When MgV3O4F4 (space group Pm, No. 6) is calculated with r2SCAN+U, the electron band mass is 7.70 m_e.